Simulation summary

When a (310)-oriented surface of NiAcSb (space group F4̄3m, #216) (spin-paired calculation) is calculated with DFT-r2SCAN, the surface energy is 0.82 J/m². We ran r2SCAN+rVV10 on HfInCuTe₂Se (space group Cmcm, #63) and found that its electron density of states mass is 0.35 m_e, its effective density of conduction states at 300 K is 5.3e+18 per cm³, its distance to the next conduction band is 0.10 eV, its hole mass is 0.21 m_e, its hole density of states mass is 0.21 m_e and its effective density of valence states at 300 K is 2.4e+18 per cm³. We ran r2SCAN+rVV10 on SnCd₂SiAs₄ (space group I4̄, #82) and found that its electrons per atom (filled shells, As 4s) is 1.7, its band centre from the valence band top (filled shells, As 4s) is -10.77 eV, its electrons per atom (filled shells, As 4p) is 4.0 and its band centre from the valence band top (filled shells, As 4p) is -2.63 eV. When NH₄VP₂O₇ (space group P2₁/c, #14) is calculated with r2SCAN+U, the bulk modulus is 58 GPa. When the N-vacancy pair (N_O–V_O) in sinoite (Si₂N₂O) is calculated with DFT-HSE06, the binding energy (positive if they attract) (Fermi level at the valence band's top) is -0.23 eV, the binding energy (positive if they attract) (Fermi level at mid-gap) is 0.04 eV, the binding energy (positive if they attract) (Fermi level at the conduction band's bottom) is -0.80 eV and the binding energy (positive if they attract) (between neutral defects) is 0.01 eV. When ZnCuPd₂Sc₄ (space group R3̄m, #166) is calculated with DFT-r2SCAN (remark: metallic, and in good metals electrons carry most of the heat), the bulk over shear modulus is 2.66, the longitudinal sound speed is 5.08 km/s, the transverse sound speed is 2.54 km/s, the mean sound speed is 2.85 km/s, the Debye temperature is 325 K and the minimum lattice thermal conductivity is 0.83 W/(m K). We ran DFT (LDA) on HfSn₄S₄Se₆ (space group P3m1, #156) and found that its hole mass (harmonic mean over directions) is 0.548 m_e. When CaSrAs₂ (space group P6̄2m, #189) is calculated with r2SCAN and r2SCAN+rVV10 (remark: signs depend on the cell's orientation), the ions' part of the Pockels coefficient (r11) is 0.18 pm/V. When B on Si's site in Ru3Al2Si3 (space group P-1) (site 2i at 0.27 0.03 0.52) is calculated with r2SCAN with HSE06 band edges, the transition level above valence band (0/-1) is 0.00 eV and the transition level below conduction band (0/-1) is 0.60 eV. We ran r2SCAN+rVV10 on Rb2BaMgBi2 (space group Pmc21) and found that its mean Bader basin volume (Rb) is 31.7 Å³, its mean Bader basin volume (Ba) is 31.1 Å³, its mean Bader basin volume (Mg) is 11.1 Å³ and its mean Bader basin volume (Bi) is 64.4 Å³. We ran DFT-r2SCAN on AlP (space group P4₂/mnm, #136) and found that its mean Bader charge (Al) is 2.19 e and its mean Bader charge (P) is -2.19 e. We ran PET-OMat-S (machine-learned potential) on Ni₃CoScMg (space group R3m, #160) and found that its transverse speed of sound in a polycrystal is 3.187 km/s and its elastic Debye temperature is 446.3 K.